Simulation summary

| crystal | symmetry | method | result |
|---|---|---|---|
| Na2ZrSe3 | No. 12 | PET-OMAD-S (machine-learned potential) | conventional cell volume 564.9 Å³; number of atoms in the cell 24; volume per atom 23.54 Å³ |
| NaCeO2 | No. 141 | MACE-MPA-0 (machine-learned potential) | unit cell volume 251.3 Å³; number of formula units Z 4 |
| WCu5 | No. 12 | HSE12s | cell volume V 152.2 Å³; number of formula units Z 2; volume per atom 12.68 Å³ |
| CdAc2O4 | I4/mmm | hybrid DFT (HSE06) | cell volume V 233.4 Å³; number of formula units Z 2 |